DFT results

In₂MgSrZn₂ (P3̄m1) | HSE03 | cell volume (Z = 1): 146.1 Å³
Fe2SiS4 (P-42m) | r²SCAN | cell volume (Z = 1): 140.1 Å³ | volume per atom: 20.02 Å³
MoNb₈ (I4/mmm) | GGA-PBEsol | cell volume: 310.1 Å³ | number of formula units Z: 2
Ta4AuC2As (P-6m2) | PET-OMat-S (machine-learned potential) | cell volume (Z = 1): 117.5 Å³ | volume per atom: 14.69 Å³
LaAlSi2 (P3m1) | r²SCAN | cell volume (Z = 2): 175.8 Å³
Ge₃Pt₂ (P3̄m1) | DFT-LDA | cell volume (Z = 1): 85.75 Å³ | volume per atom: 17.15 Å³
FeNb₂O₆ (P1) | r2SCAN+U | cell volume: 112.0 Å³ | number of formula units Z: 1 | volume per atom: 12.44 Å³
CsS₂Tb (P6₃/mmc) | rev-vdW-DF2 | cell volume: 229.4 Å³ | number of formula units Z: 2